a-As<sub>27</sub>Ge<sub>18</sub>Si<sub>10</sub>S<sub>45</sub> | HSE (remark: a learned potential made the glass) | calculated electronic gap not counting tail states: 2.30 eV
a-Si<sub>17</sub>Ga<sub>6</sub>Te<sub>43.9</sub>Se<sub>33.1</sub> | HSE (remark: a learned potential made the glass) | calculated electronic gap not counting tail states: 1.67 eV